Calculated properties

crystal  symmetry  method  result
hexagonal Ga2Mn3Tm3Si  P-62m, hexagonal  r²SCAN  elastic constant C11 144 GPa; elastic constant C12 34.2 GPa; elastic constant C13 58.1 GPa; elastic constant C33 137 GPa; elastic constant C44 82.6 GPa
triclinic C12H12BN8O4PbRe  P-1, triclinic  r2SCAN+rVV10  elastic constant C44 6.9 GPa; elastic constant C55 10.2 GPa; elastic constant C66 7.4 GPa; elastic constant C14 -4.1 GPa; elastic constant C15 3.9 GPa; elastic constant C16 -2.7 GPa